Simulation summary

## triclinic C₁₇H₁₆ClN₂O₂P (No. 2)
r2SCAN+rVV10 results
main component V_zz of the EFG tensor at P: -0.86 ×10²¹ V/m²
EFG asymmetry parameter η at the P site: 0.87
main component V_zz of the EFG tensor at Cl: 36.7 ×10²¹ V/m²
EFG asymmetry parameter η at the Cl site: 0.06
absolute value of the nuclear quadrupole coupling constant of chlorine: 72.6 MHz
highest nuclear quadrupole resonance frequency of chlorine: 36.3 MHz

## monoclinic NaCeVO₅ (No. 15)
r2SCAN results
ΔE_f: -2.89 eV/atom

## Mg3PtAl3Sn2 (P-62m)
r2SCAN results
compression modulus: 72 GPa

## monoclinic Ta₂VCN₂ (No. 6)
MS-PBEl results
calculated band gap E_g: 0.00 eV

## tetragonal ordered Sr₁.₅Ca₀.₅Zn (No. 123)
r2SCAN results
electrical resistivity at 300 K: 32.4 micro-ohm cm

## orthorhombic Ti₃VPd (No. 46)
r2SCAN results
Ti 3d electron count per atom (filled states): 2.9
centroid of the occupied Ti 3d PDOS (E_F = 0): -1.19 eV
V 3d electron count per atom (filled states): 4.0
centroid of the occupied V 3d PDOS (E_F = 0): -1.28 eV
Pd 4d electron count per atom (filled states): 9.1
centroid of the occupied Pd 4d PDOS (E_F = 0): -4.28 eV

## orthorhombic V₄N (No. 65)
PBEsol results
remark: doubtful: it relaxed to a cell whose proportions differ from the given one's by over 8%
electronic density of states near the Fermi level (within about 0.2 eV): 0.508 states/eV per atom
modulus of rigidity (Hill average): 112.1 GPa
Hill-averaged Young's modulus: 290.8 GPa
intraband plasma frequency ω_p (isotropic average): 4.121 eV
product of resistivity and electron mean free path, averaged over directions: 12.08 10⁻¹⁶ Ω m²
Hill-averaged Poisson ratio: 0.297

## hexagonal magnesium cyanamide (No. 194), Mg monovacancy, growth conditions giving the lowest defect formation energy
r2SCAN with HSE06 band edges results
remark: further charges may be stable
defect formation enthalpy with the Fermi energy at midgap: 3.43 eV